cubic HfNiSb (F-43m, #216) by r2SCAN meta-GGA → computed bandgap 0.00 eV
monoclinic Pb3Bi2S6 (C2/m, #12) by r2SCAN+rVV10 (remark: without LO-TO splitting) → highest-frequency Γ mode without LO–TO splitting 291 1/cm
monoclinic Sr5P2 (C2/c, #15) by r2SCAN+rVV10 → ρ_calc 3.38 g cm⁻³
tetragonal BaMn2Ge2 (I4/mmm, #139), Ge and Mn on each other's sites, charge: 0 by r2SCAN meta-GGA → close anti-site pair energy 2.49 eV
PdCoO2(0001) on a Ca3BN3(110) substrate by r2SCAN+rVV10 → closest atomic contact across the interface 2.21 Å, interface dipole potential step ΔV 2.91 eV
monoclinic KMnAmWO6 (P21, #4) by r2SCAN+U → net magnetization 0.00 μ_B/atom
Cd4Hg2SeSTe4 (C222), +1% biaxial strain in the (001) plane by r2SCAN meta-GGA → elastic strain energy 0.722 meV atom⁻¹, direction-averaged in-plane stress σip (positive for tension) 0.397 GPa
junction between InP and In0.8125Al0.1875As0.75P0.25, strained to InP (001) by HSE06 with spin–orbit coupling → conduction band lineup (In0.8125Al0.1875As0.75P0.25 measured from InP) -0.096 eV, valence band lineup (InP measured from In0.8125Al0.1875As0.75P0.25) -0.302 eV, computed band gap of InP 1.384 eV, computed band gap of In0.8125Al0.1875As0.75P0.25 0.986 eV
monoclinic C8H6Br2CuN2 (C2/m, #12) by r2SCAN+rVV10 → computed bandgap 1.21 eV
orthorhombic LaPdCu2Ga2 (Cmmm, #65) by r2SCAN meta-GGA → absolute value of the nuclear quadrupole coupling constant of palladium 99.5 MHz, highest nuclear quadrupole resonance frequency of palladium 27.3 MHz, zz component of the Cu electric-field-gradient tensor in its principal axis system -0.89 ×10²¹ V/m², quadrupole asymmetry parameter for copper 0.66, absolute value of the nuclear quadrupole coupling constant of copper 4.75 MHz, highest nuclear quadrupole resonance frequency of copper 2.54 MHz
SrGe2O5 (C2/c) by r2SCAN meta-GGA → optical dielectric constant 3.58, ionic part of the relative permittivity 8.60, refractive index 1.89, birefringence 0.052, below-gap reflectance 0.095, αel 10.6 Å³ per formula unit
cubic Mg6SiCTe2 (Fm-3m, #225) by DFT-LDA → formation energy from the elements -0.28 eV per atom
tetragonal Y2MgGa (P4/mmm, #123) by r2SCAN meta-GGA → L* (CIELAB colour) 79, a* 5, CIELAB b* 1, C* (CIELAB color) 5
tetragonal Cu2InGaTe4 (I-4, #82) by r2SCAN meta-GGA → cell length a 6.130 Å, lattice parameter c 12.27 Å, ρ_calc 5.922 g cm⁻³, average nearest-neighbor distance ⟨dNN⟩ 2.615 Å, shortest bond length from Cu to its first coordination sphere 2.572 Å, longest Cu–X distance (X = first-shell neighbor) 2.590 Å
Fe3Pt (Pmmm) by r2SCAN meta-GGA → Fe 3d partial density of states at the Fermi level per eV per Fe atom 0.50, Pt 5d partial density of states at the Fermi level per eV per Pt atom 0.25
tetragonal LaPd3Si (P4mm, #99) by r2SCAN meta-GGA → formation energy from the elements -0.92 eV per atom
orthorhombic Th2RhB10 (Pbam, #55) by r2SCAN meta-GGA → volume 10.6 Å^3/atom
scheelite-type RbReO4, electrons by r2SCAN with spin–orbit coupling → thermoelectric power at 900 K and a carrier density of 1e+18 cm⁻³ -810 μV K⁻¹, thermoelectric power at 900 K and a carrier density of 1e+19 cm⁻³ -612 μV K⁻¹, thermoelectric power at 900 K and a carrier density of 1e+20 cm⁻³ -414 μV K⁻¹, thermoelectric power at 900 K and a carrier density of 1e+21 cm⁻³ -222 μV K⁻¹
MgPdF4 (Cmmm) by r2SCAN meta-GGA → shear modulus G 32.1 GPa, Young's modulus 87.4 GPa, Poisson coefficient 0.36, ρ_calc 4.57 g cm⁻³, hydrostatic bulk modulus 103 GPa, universal anisotropy index A^U 4.6
R-3c Ti2O3(0001) on Pnma YAlO3(110) by r2SCAN+rVV10 → closest atomic contact across the interface 1.89 Å, interface dipole potential step ΔV 0.872 eV
SnGeTe2 (R3m), at 300 K by r2SCAN+rVV10 → third-order anharmonic force in classically sampled thermal configurations as a percent of the harmonic force 22, percentage contribution of four-phonon processes to the scattering of heat-carrying phonons 15, percentage of lattice thermal conductivity from wave-like tunnelling 2
V2AlC MAX phase (P63/mmc, #194) by PBE0 (remark: without LO-TO splitting) → highest-frequency Γ mode without LO–TO splitting 721 1/cm
RbLiS (P4/nmm), electrons by r2SCAN with spin–orbit coupling → maximum PF/τ at room temperature 2.4 ×10¹⁰ W/(m K² s), maximum PF/τ at 600 K 8.2 ×10¹⁰ W/(m K² s), maximum PF/τ at 900 K 18 ×10¹⁰ W/(m K² s)
rhombohedral UHSI (R3m, #160) by r2SCAN+rVV10 → electron density-of-states effective mass 8.4 m_e, conduction-band effective DOS at room temperature 6.1e+20 cm^-3, separation between the lowest conduction band and the next one of the same spin 0.08 eV, energy of the opposite-spin conduction band minimum above the CBM 0.74 eV, hole effective mass mh* 6.4 m_e, hole DOS effective mass 7.9 m_e
TlHBr (Immm) by r2SCAN+rVV10 shifted to the HSE06 gap → refractive index at 589 nm for light polarized along a 2.20, refractive index at 589 nm for light polarized along b 2.21, RI at 589 nm (along c) 2.12
orthorhombic U3Fe2Ge7 (Cmmm, #65) by r2SCAN meta-GGA → average interband dielectric loss factor ε″ over the 800–2500 nm band 34
YbNiIn4 (Cmcm) by r2SCAN meta-GGA → computed bandgap 0.00 eV
orthorhombic Al2MoTe4 (Cmcm, #63) by r2SCAN+rVV10 → ρ_calc 4.42 g cm⁻³, signed distance to the hull of all other phases (positive above) 65 meV atom⁻¹, cohesive energy per atom 3.75 eV per atom, DOS at EF 0.20 per eV per atom
orthorhombic La3Bi2Se (Immm, #71) by r2SCAN+rVV10 → formation energy from the elements -1.61 eV per atom
MgDyAlPb2 (P3m1) by DFT (PBEsol) → lowest Γ-point phonon frequency excluding acoustic modes (imaginary reported as negative) 56.32 1/cm
GaAl2B2Sb5 (R3m), -1.5% uniaxial strain along [0001], other dimensions held by DFT (PBEsol) → lowest Γ-point phonon frequency excluding acoustic modes (imaginary reported as negative) 33.73 1/cm
tetragonal Ti2Mn2RhIrSi2 (P-4m2, #115) by r2SCAN meta-GGA → mean Bader charge on titanium atoms 1.42 e, mean Bader charge on manganese atoms -0.06 e, mean Bader charge on rhodium atoms -1.29 e, mean Bader charge on iridium atoms -1.80 e, mean Bader charge on silicon atoms 0.19 e